formula & space group & case & functional & result \\
\hline
D022 NbPd₃ & - & (001) face, outermost layer a half-occupied layer of Pd, subsurface NbPd & r²SCAN & γ_surf 2.14 J m-2 \\
orthorhombic MgSiAsP & I2₁2₁2₁ & - & r²SCAN & principal component of the electric field gradient at the magnesium site 1.25 ×10²¹ V/m²; EFG asymmetry (Mg) 0.29; absolute value of the nuclear quadrupole coupling constant of magnesium 6.01 MHz; highest nuclear quadrupole resonance frequency of magnesium 1.77 MHz; principal component of the electric field gradient at the silicon site -0.34 ×10²¹ V/m²; EFG asymmetry (Si) 0.49 \\